LiBeSb (space group R3m) by a calculation of masses (PBEsol's bands fitted to HSE06's, with spin-orbit coupling) => HSE06 Fermi surface complexity factor for electrons 13.7, density of states effective mass for electrons m_de with the HSE06 hybrid functional 2.20 m_0, minimum eigenvalue of the electron effective mass tensor at the HSE06 level 0.29 m_0, largest principal electron effective mass (HSE06) 1.29 m_0, min[E_CB2(k) − E_CB1(k)] for k near the CBM (HSE06) 0.27 eV, assured N_v*K* for electrons (HSE06) 13.7